Formula, Symmetry, Method, Result
MgPb3SnS5, R3m, PBEsol, conventional cell volume (hexagonal axes) 709.5 Å³; number of atoms in the cell 30
Sr4BiSbN, "Cmcm, No. 63", r2SCAN+rVV10, conventional cell volume (28 atoms) 879.5 Å³
CaSO4, "I-4, No. 82", r²SCAN, conventional cell volume 293.8 Å³; number of atoms in the cell 12
monoclinic Nb6C5, -, PET-OMat-S (machine-learned potential), conventional cell volume 273.4 Å³; number of atoms in the cell 22
Sc3Al, "Pm-3m, No. 221", r²SCAN, conventional cell volume (Z = 1) 86.71 Å³
In2CS, R3m, PBE, "conventional cell volume (hexagonal axes, Z = 3) 256.8 Å³"
PtNiSi2, "Pmc21, No. 26", PBEsol, conventional cell volume 106.6 Å³; number of formula units Z 2; volume per atom 13.32 Å³
CoPdGeSi3, R3m, r²SCAN, "conventional cell volume (hexagonal axes, Z = 3) 262.8 Å³"
cubic BAs, -, SCAN, conventional cell volume 109.1 Å³; number of atoms in the cell 8
rock-salt InN, Fm-3m, PBEsol, conventional cell volume (Z = 4) 100.6 Å³
BaCaCdAs2, Cmc21, PBEsol, conventional cell volume 547.8 Å³; number of formula units Z 4; volume per atom 27.39 Å³
AsOF, "P41212, No. 92", PBEsol, conventional cell volume 172.5 Å³; number of formula units Z 4
NbTiWSi6, "P2, No. 3", PBEsol, conventional cell volume 124.2 Å³; number of atoms in the cell 9; volume per atom 13.80 Å³
Hf3VO8, "Cm, No. 8", r²SCAN, conventional cell volume (24 atoms) 328.1 Å³
Na, "Fm-3m, No. 225", PET-OMAD-S (machine-learned potential), conventional cell volume (4 atoms) 145.7 Å³; volume per atom 36.44 Å³
Ag2AlBS4, "I-42m, No. 121", r²SCAN, conventional cell volume (Z = 2) 298.9 Å³
Pb3HgSe4, "P1, No. 1", PBEsol, conventional cell volume 445.0 Å³; number of formula units Z 2
CsRbVS3, "C2/m, No. 12", r2SCAN+rVV10, conventional cell volume (24 atoms) 745.4 Å³; volume per atom 31.06 Å³
Cs2NaCeI6, Fm-3m, r2SCAN+rVV10, conventional cell volume 1862 Å³; number of formula units Z 4
Pd4AgAl5, P4/mmm, PET-OMat-S (machine-learned potential), conventional cell volume 149.5 Å³; number of atoms in the cell 10; volume per atom 14.95 Å³
SnSi9, R3m, GFN1-xTB (tight binding), conventional cell volume (hexagonal axes) 684.4 Å³; number of atoms in the cell 30
VAu2, Immm, r²SCAN, conventional cell volume 100.1 Å³; number of formula units Z 2
W3Al2Si4, "C2, No. 5", r²SCAN, conventional cell volume (18 atoms) 250.0 Å³
La5NiI5, "C2/m, No. 12", HSE06, conventional cell volume (22 atoms) 764.1 Å³
In4Al3As2Sb5, "R3m, No. 160", PBEsol, "conventional cell volume (hexagonal axes, Z = 3) 1275 Å³"
Ga2PAs, "P3m1, No. 156", PBE, conventional cell volume (4 atoms) 89.35 Å³
Hg2SeTe, "P3m1, No. 156", MACE-MPA-0 (machine-learned potential), conventional cell volume 136.3 Å³; number of formula units Z 1
Zn2BeO3, "Imm2, No. 44", r²SCAN, conventional cell volume (12 atoms) 119.3 Å³
HfZrRuN3, "P21/m, No. 11", PET-OMat-S (machine-learned potential), conventional cell volume (12 atoms) 138.0 Å³
AgNbMoAl, P4mm, AM05, conventional cell volume 66.28 Å³; number of formula units Z 1; volume per atom 16.57 Å³
Ti4RuPd, "P4/mmm, No. 123", MS-PBEl, conventional cell volume 93.63 Å³; number of formula units Z 1
CoAl3, "P4/mmm, No. 123", PET-OMat-S (machine-learned potential), conventional cell volume 55.22 Å³; number of formula units Z 1